Calculated properties

HSE06 gives tetragonal Pd$_7$Al (I4/mmm, #139) a theoretical band gap of 0.0 eV.